Within r2SCAN+rVV10, rhombohedral Ge3As2Se6 [R-3m, No. 166] is found to have an energy above the convex hull of 112 meV/atom, an E_coh per atom of 3.27 eV per atom and a calculated density of 5.67 g/cm^3.
orthorhombic La3AlS6 [Cmc21, No. 36] was studied in r2SCAN+rVV10, where its calculated electronic band gap equals 2.5 eV.
Within r2SCAN+rVV10 with HSE06 band edges, the orthorhombic Ca2SiO4(010)/tetragonal CuBSe2(101) heterointerface is found to have a valence-band offset (Ca2SiO4 minus CuBSe2) of -3.88 eV and a conduction-band offset (Ca2SiO4 minus CuBSe2) of -0.30 eV.
cubic Ti2FeCu [Fm-3m, No. 225] was studied in r2SCAN+SOC, where its spin magnetisation equals 0.07 T.